r²SCAN gives a dilute Mn dopant in Ca3Ag8 [#229] (remark: it replaces Ag; with a chemical potential of -0.1 eV for the replaced atom) a heat of solution from its element of 0.37 eV.

r²SCAN predicts that a dilute In dopant in EuZn2Ge2 [#129] (remark: it replaces Ge; with a chemical potential of -0.06 eV for the replaced atom) has a heat of solution from its element of 0.07 eV.

r²SCAN predicts that a dilute P dopant in Ta2Si [#140] (remark: it replaces Si; with a chemical potential of -1.64 eV for the replaced atom) has a heat of solution from its element of -1.91 eV.